Calculated properties

La5Si3O13 [P63/m] by r2SCAN meta-GGA → theoretical band gap 0.1 eV
La2P3 [R-3m] by r2SCAN meta-GGA → interband ε2 (0.5 eV) 31, interband ε2 (0.75 eV) 20, interband ε2 (1 eV) 16, interband ε2 (1.25 eV) 16, interband ε2 (1.5 eV) 16, interband ε2 (2 eV) 16
tetragonal YCo4Ge6 [I-42m] by r2SCAN meta-GGA → volume 15 Å³/atom
trigonal ThIBr [P3m1] by r²SCAN+rVV10 → mean Bader basin volume (Th) 26.7 Å³, mean Bader basin volume (I) 38.1 Å³, mean Bader basin volume (Br) 33.0 Å³
tetragonal calcium tungstate(1 0 1) [I41/a], 9.5 Å film by MACE-MPA-0 (machine-learned potential) → surface energy 0.7 J/m2
CuZn on c-BN(001) by r2SCAN meta-GGA → interface energy 4.80 J/m²
tetragonal BaSr3Ti4O12 [I4mm], native O interstitial by r²SCAN, against HSE06's band edges → defect's acceptor level, above the valence-band top 2.24 eV, defect's deepest level, from the nearer band edge 1.11 eV
a-Fe88B12 by r2SCAN meta-GGA (remark: a learned potential made the glass) → density 7.46 g/cm³